Tl3MnCl5 (space group I4/mcm) by HSE06 (remark: other calculations of this phase find no net moment) => total spin moment 5.00 μB/formula unit
Na2PoTe (space group Cmcm, No. 63) by r²SCAN+rVV10 => magnetic moment 0.00 μB per formula unit
Hf5N4 (space group R-3m) by r2SCAN => total spin moment 0.00 μB/formula unit
InCrF4 (space group P-43m, No. 215) by LDA (remark: another spin order may be lower) => magnetic moment 3.0 μB per formula unit
HfTaMo2O8 (space group C2/m, No. 12) by PBEsol (remark: another spin order may be lower) => magnetic moment per formula unit 4.99 μB
Fe2P2O7 (space group P21/c, No. 14) by SCAN (remark: other calculations of this phase find no net moment) => net moment 8.00 μB per formula unit
Na3YSi2O7 (space group P63) by r2SCAN => total magnetic moment 0.00 μB per formula unit
inverse spinel MgFe2O4 (space group Imma, No. 74) by r2SCAN => magnetic moment 0.00 μB per formula unit
K2PtAs2 (space group Cmcm, No. 63) by r²SCAN+rVV10 => net magnetic moment 0.00 μB/formula unit
CrSnO2 (space group P63/mmc, No. 194) by r2SCAN => magnetic moment 2.98 μB/formula unit
Fe6NiO8 (space group P-1, No. 2) by r2SCAN (remark: another spin order may be lower) => total spin moment per formula unit 1.23 μB
siderite (FeCO3) (space group R-3c, No. 167) by optB88-vdW (remark: in its own antiferromagnetic order) => total spin moment 0.00 μB per formula unit